Simulation summary

| Crystal | Symmetry | Theory | Remark | Theoretical exciton binding energy Eb accounted for in the optical band gap [eV] |
|---|---|---|---|---|
| NaGeSbTe3 | P3m1 | the Wannier-Mott model (on r²SCAN's masses and permittivity) | by the Wannier-Mott model | 0.01 |
| Mg2ZnTe3 | Cmc21, #36 | the Wannier-Mott model (on r²SCAN's masses and permittivity) | by the Wannier-Mott model | 0.05 |